Compound	Space group	Functional	Result
Rb₂SrWO₅	Cmcm, no. 63	r2SCAN	volume of the conventional unit cell 644.8 Å³; number of atoms in the cell 36
SrAuZn	Pnma	HSE06	unit cell volume 292.5 Å³; number of atoms in the cell 12; volume per atom 24.37 Å³
Sr₃NbSn₂O₉	P-3m1, no. 164	PBEsol	cell volume (15 atoms) 202.9 Å³; volume per atom 13.52 Å³
Ru₁₂Al₂Ga	I4/m, no. 87	SOGGA	unit cell volume 401.5 Å³; number of formula units Z 2; volume per atom 13.38 Å³
Al₂Se₂Te	I4₁md, no. 109	PET-OMAD-S (machine-learned potential)	cell volume V (Z = 4) 560.5 Å³
LaSn2TaO6	Fm-3m	PBEsol	cell volume (Z = 4) 627.3 Å³
ordered Ge₀.₆₂₅Si₀.₃₇₅	Pm, no. 6	GFN1-xTB (tight binding)	unit-cell volume (8 atoms) 187.5 Å³
ordered In₀.₂₅Ga₀.₂₅Al₀.₅P	Pm, no. 6	GFN1-xTB (tight binding)	volume of the conventional unit cell (16 atoms) 363.4 Å³
BaSrPb2Se4	P2/m	SOGGA	cell volume 241.6 Å³; number of formula units Z 1; volume per atom 30.20 Å³
strontium zirconium selenide	Pnma, no. 62	PET-OMAD-S (machine-learned potential)	cell volume V 498.6 Å³; number of formula units Z 4
Ru6Ge2Si	P-62m	r2SCAN+rVV10	volume of the conventional unit cell (9 atoms) 120.6 Å³; volume per atom 13.40 Å³
ordered Ga₀.₅Al₀.₅As	Cm, no. 8	PET-OMAD-S (machine-learned potential)	volume of the conventional unit cell (8 atoms) 182.6 Å³
C₁₃H₁₄O₃S	P-1, no. 2	r2SCAN+rVV10	unit-cell volume 578.5 Å³; number of atoms in the cell 62
V₄ZrS₅Se₅	P3m1, no. 156	rVV10	cell volume (Z = 1) 306.6 Å³
potassium difluorophosphate	I4₁, no. 80	r2SCAN+rVV10	cell volume (Z = 4) 354.2 Å³
Ca₂Pd₂Sb	Immm, no. 71	r2SCAN	unit cell volume (Z = 2) 225.6 Å³; volume per atom 22.56 Å³